Computed values

r2SCAN gives the (101) Mn9Ga7 surface in P4mm, tetragonal (remark: on the Mn5Ga3 side of (101), next to Mn) a dissociation barrier of adsorbed H2O (r2SCAN) of 0.85 eV, an energy barrier for dissociating gaseous H2O on the surface (r²SCAN) of 0.33 eV, a r2SCAN dissociative adsorption energy of H2O (adjacent fragments) of -1.73 eV and a DFT-r2SCAN transition-state energy for bond cleavage in H2O of 0.335 eV.